First-principles data

* TaNbIr10 (C2/m): PET-MAD-S 1.6 (machine-learned potential) (remark: without LO-TO splitting) highest phonon wavenumber at q = 0 (without LO–TO splitting) 213 cm-1
* tetragonal Al2As5In3 (I-4m2): PET-OMAD-S (machine-learned potential) (remark: without LO-TO splitting) highest phonon wavenumber at q = 0 (without LO–TO splitting) 351 cm-1
* tetragonal HfInZnZr (I4/mmm), at 5 GPa: r²SCAN (remark: without LO-TO splitting) highest phonon wavenumber at q = 0 (without LO–TO splitting) 220 cm-1
* orthorhombic BaISe (Immm): PBEsol (remark: without LO-TO splitting) highest phonon wavenumber at q = 0 (without LO–TO splitting) 280 cm-1
* tetragonal Al2GaInSb4 (P-4m2), at 1 GPa: PET-OMAD-S+D3(BJ) (machine-learned potential) (remark: without LO-TO splitting) highest phonon wavenumber at q = 0 (without LO–TO splitting) 340 cm-1
* trigonal Cd2Hg4STe5 (P3m1), +1.5% uniaxial strain along [1-100], other dimensions held: Stillinger-Weber (force field) (remark: without LO-TO splitting) highest phonon wavenumber at q = 0 (without LO–TO splitting) 304 cm-1
* K3BiF7 (Cm): r²SCAN (remark: has imaginary modes; without LO-TO splitting) highest phonon wavenumber at q = 0 (without LO–TO splitting) 444 cm-1
* orthorhombic NiPd4Rh (Amm2): PET-OMat-S (machine-learned potential) (remark: without LO-TO splitting) highest phonon wavenumber at q = 0 (without LO–TO splitting) 224 cm-1